Q: What does PET-OMat-S (machine-learned potential) give for KAg3ZrSe4 [P-43m]?
A: The unit cell volume (Z = 1) is 278.7 Å³.

Q: What does r²SCAN give for Ba3La2O6 [P-3m1]?
A: The unit cell volume is 213.0 Å³ and the number of atoms in the cell is 11.

Q: What does LDA give for TlHSe [P-1] (remark: doubtful: it relaxed to a cell whose proportions differ from the given one's by over 8%)?
A: The volume of the unit cell (Z = 2) is 139.7 Å³ and the volume per atom is 23.28 Å³.

Q: What does r²SCAN give for monoclinic ZrGeO4 [#8]?
A: The unit cell volume is 312.3 Å³, the number of formula units Z is 4 and the volume per atom is 13.01 Å³.

Task: estimate the r²SCAN result for orthorhombic Na2TbMoO8P [#73].
Answer: cell volume V (Z = 8) 1502 Å³ and volume per atom 14.44 Å³

Q: What does PBEsol give for hexagonal La6In2Al intermetallic [#189]?
A: The cell volume V is 283.2 Å³ and the number of formula units Z is 1.

Q: What does HSE06 give for monoclinic barium carbide BaC2 [#15]?
A: The unit cell volume (12 atoms) is 279.3 Å³.

Q: What does HSE03+SOC give for Au2AgCu [Cmmm]?
A: The unit cell volume is 129.6 Å³, the number of formula units Z is 2 and the volume per atom is 16.20 Å³.